ScNiRhAu (Pmmm, no. 47) by r2SCAN + SOC -> spin-only magnetisation 0.11 T
Ti₃MnPd₁₂ (P4/mmm, no. 123) by r2SCAN + SOC -> spin-only magnetisation 0.22 T
MnNi₇Bi₂As₂ (I4/mmm, no. 139) by r2SCAN + SOC -> spin-only magnetisation 0.26 T
VCo5Ga2 (I4/mmm) by r2SCAN + SOC -> spin-only magnetisation 0.91 T